r²SCAN gives the (0001) surface of Co3Ni (P63/mmc) (remark: on (0001), next to Co and Ni) an adsorption energy ΔE_ads of H2S dissociated into neighboring fragments, calculated with r2SCAN of -2.18 eV.